Computed values

[r2SCAN, from the optical spectrum] intermetallic SrLuPd (No. 189): intraband plasma frequency = 2.32 eV
[DFT (r2SCAN)] palladium tin antimonide (Pd2Sn3Sb) (No. 115): crystallographic density Dx = 8.27 g/cm^3, E_coh = 3.72 eV per atom, total DOS at the Fermi energy = 0.396 per eV per atom
[r2SCAN+U] FeOF (Pbca): volume = 11.7 Å3/atom
[DFT (r2SCAN)] cadmium zinc oxide (CdZn2O3) (No. 36): calculated Kane energy at the minimum direct band gap = 2.90 eV, calculated absorption onset offset E_onset − Eg = 0.06 eV